Simulation summary

* BeRb2F4 (space group Pnma, orthorhombic), n-type conduction: r2SCAN with spin–orbit coupling S at carrier concentration 1e+18 cm⁻³ and T = 900 K -550 uV/K, S at carrier concentration 1e+19 cm⁻³ and T = 900 K -353 uV/K, S at carrier concentration 1e+20 cm⁻³ and T = 900 K -169 uV/K